At the PBE+D4+SOC level, CdZnS<sub>2</sub> (space group P-4m2, no. 115) shows a unit cell volume of 88.33 Å³, a number of atoms in the cell of 4 and a volume per atom of 22.08 Å³. According to r²SCAN, Tl<sub>2</sub>CuIn<sub>3</sub>S<sub>6</sub> (space group R3m, no. 160) has a cell volume (hexagonal axes) of 816.1 Å³ and a number of formula units Z of 3. At the revPBE+D3 level, Cu3Au-type PdCu<sub>3</sub> shows a volume of the conventional unit cell of 47.76 Å³ and a number of formula units Z of 1. According to MS-PBEl, CoTe (space group P63/mmc) has a volume of the conventional unit cell of 67.43 Å³ and a number of formula units Z of 2.